Computed values

[r2SCAN with the gap of HSE06, with independent particles] Sr2Si5N8 (space group Pmn2_1): largest principal refractive index at 532 nm = 2.09